Computed values

compound & symmetry & theory & remark & result \\
\hline
Sr$_{2}$BeAs$_{2}$ & Ibam & r2SCAN+rVV10 & - & crystal density 4.48 g/cm3; decomposition energy ΔE$_{d}$ (compound minus competing phases) -58 meV/atom; E$_{coh}$ 3.90 eV atom⁻¹ \\
amorphous Hf$_{0.6}$Al$_{0.2}$Zr$_{0.14}$Si$_{0.06}$O$_{0.778}$N$_{0.748}$ & - & r2SCAN+rVV10 & a learned potential made the glass & volumetric mass density 7.94 g/cm3 \\